We ran DFT-HSE06 on Cd_Al (8-fold site) in intermetallic CoNi2Cu3Al6 (space group Cmmm) (dopant: Cd, 16.7%) and found that its DOS near EF (about ±0.4 eV) is 0.222 states/eV per atom, its spin polarization P close to the Fermi level is -13.39 %, its net spin magnetization integrated over the cell is 1.457 Bohr magnetons and its highest spin moment of any atom is 1.498 Bohr magnetons.
We ran DFT-r2SCAN on Pd5TlP (space group P4/mmm) and found that its density of states at the Fermi level with spin-orbit coupling is 0.15 per eV per atom.
We ran DFT-r2SCAN on KNbSiO5 (space group C2/c) and found that its hull distance is 62 meV/atom, its cohesive energy (E_coh) is 6.10 eV atom⁻¹ and its density is 3.81 g cm⁻³.
We ran DFT-r2SCAN on Sr4Sn5Ge2 (strontium tin germanide) (space group P2/m) and found that its interband part of Im ε(ω) at a photon energy of 3 eV is 11 and its interband part of Im ε(ω) at a photon energy of 5 eV is 5.6.
When Cu2AgVTe4 (copper silver vanadium telluride) (space group P-42m) is calculated with DFT-PBEsol, the bulk elastic modulus is 30 GPa.
We ran DFT-PBEsol on NaBO2 (space group I-42d) and found that its lowest zone-centre optic mode frequency (negative when imaginary) is 157.6 cm⁻¹, its Tr(κL)/3 at 300 K is 10.08 W m-1 K-1, its 300 K lattice thermal conductivity (LTC) transverse to the c axis is 10.47 W m-1 K-1, its lattice thermal conductivity in the c direction at 300 K is 9.305 W m-1 K-1, its orientation-averaged phonon thermal conductivity at 300 K for isotopically pure material is 10.13 W m-1 K-1 and its average high-frequency dielectric constant is 2.808.
When La2Rh (space group P-3m1) is calculated with PET-OMat-S (machine-learned potential), the lowest zone-centre optic mode frequency (negative when imaginary) is 68.66 cm⁻¹.
We ran r2SCAN+rVV10 on CsNaPtP2 (cesium sodium platinum phosphide) (space group Cmcm) and found that its ΔE(VB1–VB2) is 1.03 eV.
When RbK2PbF8 (rubidium potassium lead fluoride) (space group P2/m) is calculated with DFT-HSE06, the calculated Eg^dir is 4.31 eV and the calculated electronic band gap Eg with SOC included is 4.30 eV.
When Li2Ag4Te3 (lithium silver telluride) (space group P21/c) is calculated with r2SCAN+D4, the bulk elastic modulus is 44 GPa.
When C22H24Cd2N6O14 (space group P-1) is calculated with DFT-HSE06, the calculated E_gap is 4.1 eV.
When Hf2TiC3 (hafnium titanium carbide) (space group P-3m1) is calculated with DFT-r2SCAN, the plasma energy is 3.71 eV, the √⟨v_F²⟩ is 7.03 ×10⁵ m/s, the resistivity–mean free path product (ρλ) is 26.1 ×10⁻¹⁶ Ω m², the ωp,min is 3.69 eV, the max. plasma freq. is 3.75 eV and the product of resistivity and electron mean free path along the most favourable axis is 25.3 ×10⁻¹⁶ Ω m².
When neutral Cu_i in RbIrPoO6 (space group P312) (27-atom supercell) is calculated with B3LYP, the calculated largest eigenvalue gap in the neighborhood of the Fermi level is 0.822 eV, the calculated electronic gap between occupied and empty levels is 0.822 eV, the net spin magnetization integrated over the cell is 5 Bohr magnetons and the highest spin moment of any atom is 0.889 Bohr magnetons.
When NaHg3F8 (space group Pm-3m) is calculated with DFT-r2SCAN, the density of states at the Fermi level with spin-orbit coupling is 1.07 per eV per atom.
We ran DFT-r2SCAN on Hf2TiB2 (hafnium titanium boride) (space group Immm) and found that its calculated electronic band gap Eg with SOC included is 0.00 eV.
We ran DFT-r2SCAN on intermetallic LaZnAl (space group Pnma) and found that its Zn NQCC (absolute value) is 6.34 MHz, its Zn NQR frequency ν_NQR (highest line) is 1.82 MHz, its electric field gradient Vzz at Al is 0.71 ×10²¹ V/m², its EFG asymmetry parameter η at the Al site is 0.23, its Al NQCC (absolute value) is 2.52 MHz and its Al NQR frequency ν_NQR (highest line) is 0.748 MHz.
When Pb_Bi in SrBi2S4 (strontium bismuth sulfide) (space group R-3m) (1 in every 8 substituted) is calculated with rMGGAC, the net spin magnetization integrated over the cell is 1 Bohr magnetons and the highest spin moment of any atom is 0.167 Bohr magnetons.
When CsGaUS4 (cesium gallium uranium sulfide) (space group P21/m) is calculated with r2SCAN+rVV10, the electron density-of-states effective mass is 7.0 m0, the effective density of states in the conduction band at 300 K is 4.6e+20 cm⁻³, the separation between the lowest conduction band and the next one of the same spin is 0.00 eV, the hole effective mass is 19 m0, the density of states effective mass of holes is 14 m0 and the valence band effective density of states Nv at 300 K is 1.4e+21 cm⁻³.
We ran DFT-r2SCAN on Co3AlSi5 (cobalt aluminum silicide) (space group C2/c) and found that its λ at the reflectance dip is 490 nm and its minimum reflectance of the dip is 29 %.
When intermetallic Ba3Pd4In2 (space group C2/m) is calculated with DFT-r2SCAN, the lightness (L*) is 74, the CIELAB red-green coordinate a* is 2, the CIE b* is 1 and the chroma C* is 2.
When BaTi4O6 (barium titanium oxide) (space group Pmm2) is calculated with r2SCAN+U, the hull distance is 62 meV/atom and the density is 5.26 g cm⁻³.
When the ordered Hg0.5Cd0.5Te (1 1 0) surface (space group Pmn21) (terminated by HgCdTe2 over HgCdTe2) is calculated with r2SCAN+rVV10, the displacement of surface tellurium atoms away from the middle of the slab is 0.24 Å, the displacement of surface mercury atoms away from the middle of the slab is -0.70 Å and the displacement of surface cadmium atoms away from the middle of the slab is -0.72 Å.
We ran r2SCAN+rVV10 on P63/mmc AuSn(0001) on P63/mmc Hf(0001), fit 2 and found that its work of separation per unit area is 3.06 J/m^2, its shortest film–substrate distance is 2.74 Å and its work function of AuSn minus that of Hf is -0.273 eV.
When CaTiN2O8 (space group C2/m) is calculated with DFT-HSE06, the density is 3.128 g cm⁻³, the mean nearest-neighbour (NN) spacing is 1.483 Å, the unit cell dimension a is 7.575 Å, the unit-cell parameter b is 4.839 Å, the unit cell dimension c is 7.082 Å and the cell angle beta (conventional cell) is 93.78 °.
We ran r2SCAN+rVV10 and r2SCAN on Ba3BiN (space group P63/mmc) and found that its ν of the strongest IR band is 329 cm⁻¹, its integrated molar absorption coefficient of the strongest IR band is 2606 km/mol, its sum of IR intensities is 5072 km/mol and its highest polar LO phonon frequency is 386 cm⁻¹.
When intermetallic HfAu4 (space group Pnma) is calculated with DFT-r2SCAN, the elastic modulus c44 is 29.2 GPa, the elastic modulus c55 is 45.4 GPa and the elastic modulus c66 is 35.9 GPa.
When conduction-band electrons in SrGa2As2 (strontium gallium arsenide) (space group P2/m) is calculated with r2SCAN + spin-orbit coupling (remark: The undoped crystal's own electrons and holes change the coefficient by 10 μV/K or more up to 10¹⁸ per cm³ at 900 K, and the second set's often at heavier doping and lower temperature too. Those values hang on the gap, and on giving electrons and holes the same relaxation time. r2SCAN usually makes a gap too narrow. HSE06 gives these bands a gap of 0.83 eV), the peak relaxation-time-normalized power factor at 300 K with S at least 100 μV K⁻¹ in absolute value is 1.8 ×10¹⁰ W/(m K² s).
We ran r2SCAN+rVV10 on CaLa4Te5 (calcium lanthanum telluride) (space group I4/m) and found that its closest Ca–Te contact distance is 3.13 Å and its closest La–Te contact distance is 3.21 Å.
When Ni7GaB2 (nickel gallium boride) (space group I4/mmm) is calculated with DFT-r2SCAN, the intensity reflection coefficient at 450 nm is 56 %, the intensity reflection coefficient at 550 nm is 59 %, the intensity reflection coefficient at 633 nm is 60 % and the intensity reflection coefficient at 650 nm is 62 %.
When intermetallic TaMo (space group Fd-3m) is calculated with DFT (LDA), the DOS near EF (about ±0.2 eV) is 0.659 states/eV per atom and the average electron speed at the Fermi level is 7.232 10⁵ m/s.
We ran DFT-r2SCAN on Hf3TaN2 (space group Cmcm) and found that its real dielectric function ε1(633 nm) is 3.4 and its imaginary part of the dielectric function at 633 nm is 14.
When bilayer NbS2Br2 is calculated with r2SCAN+rVV10, the separation energy per unit area is 0.22 J/m^2, the interlayer sliding stiffness is 10.4 GPa/nm and the interlayer gap measured between outermost atom centers is 2.479 Å.